formula; symmetry; theory; result
HgIn4Te3; C2/m, #12; r²SCAN+rVV10; "volume of the conventional unit cell 1090 Å³; number of formula units Z 4"
Ca4Ni2RhC5; C2/m; DFT (r2SCAN); volume of the conventional unit cell (24 atoms) 384.0 Å³
chalcopyrite AgGaTe2; -; DFT (r2SCAN); "volume of the conventional unit cell 490.4 Å³; number of atoms in the cell 16"
AlOCl; Pca21, #29; r²SCAN+rVV10; volume of the conventional unit cell (Z = 4) 220.2 Å³
YScN2; R-3m, #166; DFT (r2SCAN); "volume of the conventional unit cell (hexagonal axes) 156.6 Å³; number of atoms in the cell 12; volume per atom 13.05 Å³"
Ti5Te; Cmmm; DFT (r2SCAN); "volume of the conventional unit cell 212.2 Å³; number of atoms in the cell 12; volume per atom 17.68 Å³"
B2 CoAl; -; r²SCAN+rVV10; "volume of the conventional unit cell 22.34 Å³; number of formula units Z 1"
NaBe2F5; Cm; r²SCAN+rVV10; "volume of the conventional unit cell 181.6 Å³; number of formula units Z 2"
YMn2Si; R3m, #160; DFT (r2SCAN); volume of the conventional unit cell (hexagonal axes, 12 atoms) 221.8 Å³
LiZnNb3O9; P3c1, #158; DFT (r2SCAN); "volume of the conventional unit cell 326.2 Å³; number of atoms in the cell 28"
AuCdPb8; C222, #21; r²SCAN+rVV10; volume of the conventional unit cell (Z = 2) 582.9 Å³
Cu3Au5In; Imm2, #44; DFT (PBEsol); "volume of the conventional unit cell 282.0 Å³; number of atoms in the cell 18; volume per atom 15.66 Å³"
NaUO3; Pm-3m, #221; hybrid DFT (HSE06); volume of the conventional unit cell (Z = 1) 77.05 Å³
NbRhNi2; P4/mmm, #123; hybrid DFT (HSE06); "volume of the conventional unit cell 51.00 Å³; number of atoms in the cell 4"
MnCo2Pd; P4mm, #99; DFT (PBEsol); "volume of the conventional unit cell 49.04 Å³; number of formula units Z 1; volume per atom 12.26 Å³"
chiolite Na5Al3F14; -; HSE06+D3; "volume of the conventional unit cell 495.9 Å³; number of formula units Z 2"
Ga6As4O15; P63mc, #186; DFT (r2SCAN); "volume of the conventional unit cell 648.5 Å³; number of formula units Z 2; volume per atom 12.97 Å³"
Mn6NiAlC2; P4/mmm, #123; DFT (PBEsol); volume of the conventional unit cell (10 atoms) 105.4 Å³
Sr3MnBi2O9; P-3m1, #164; hybrid DFT (HSE06); volume of the conventional unit cell (15 atoms) 210.1 Å³
LiInO2; I41/amd; PET-OMat-S (machine-learned potential); volume of the conventional unit cell (16 atoms) 181.7 Å³
GaAlAs2; Pmc21; PET-OMat-S (machine-learned potential); "volume of the conventional unit cell 189.3 Å³; number of formula units Z 2; volume per atom 23.67 Å³"
C32H16B2Co2O8; P-1, #2; rVV10; "volume of the conventional unit cell 1375 Å³; number of formula units Z 2; volume per atom 11.46 Å³"
WSe3; P4/nmm, #129; DFT (PBEsol); "volume of the conventional unit cell (Z = 2) 267.1 Å³; volume per atom 33.39 Å³"
GdAlO3 perovskite; Pnma; DFT (r2SCAN); "volume of the conventional unit cell 207.0 Å³; number of atoms in the cell 20"